Simulation summary

HfAuGa (space group P-6m2)
functional: DFT (r2SCAN)
mean imaginary dielectric constant ε₂ due to interband transitions at wavelengths of 800 to 2500 nm: 16